First-principles data

Task: estimate the PBEsol, harmonic, at constant volume result for LuY2O4I (space group Cmc21).
Answer: PBEsol harmonic phonon heat capacity C_V at 298 K 166.4 J/(mol K)

Q: What does PBEsol, harmonic, at constant volume give for KLa2CuSeS3 (space group Cmcm) (element: K)?
A: The PBEsol harmonic phonon heat capacity C_V at 298 K is 188.8 J/(mol K).

Task: estimate the PBEsol, harmonic, at constant volume result for LiGaF3 (space group P-1).
Answer: PBEsol harmonic phonon heat capacity C_V at 298 K 104.5 J/(mol K)

Task: estimate the PBEsol, harmonic, at constant volume result for Ba3SiO (space group R-3c) (element: Ba).
Answer: PBEsol harmonic phonon heat capacity C_V at 298 K 120.0 J/(mol K)

Task: estimate the PBEsol, harmonic, at constant volume result for K2TlAg3S3 (space group Cmcm).
Answer: PBEsol harmonic phonon heat capacity C_V at 298 K 214.2 J/(mol K)

Task: estimate the PBEsol, harmonic, at constant volume result for CsPaO3 (space group Pm-3m).
Answer: PBEsol harmonic phonon heat capacity C_V at 298 K 110.0 J/(mol K)

Task: estimate the PBEsol, harmonic, at constant volume result for CrB-type ScSi.
Answer: PBEsol harmonic phonon heat capacity C_V at 298 K 43.6 J/(mol K)

Task: estimate the PBEsol, harmonic, at constant volume result for Cu2GaAlS4 (space group I-4).
Answer: PBEsol harmonic phonon heat capacity C_V at 298 K 176.0 J/(mol K)